First-principles data

Ra4Bi3 [No. 220] was studied in r2SCAN+rVV10, where its K0 equals 26 GPa. Within PBEsol, Ti2MoAlC2 [No. 186] is found to have a K0 of 194 GPa.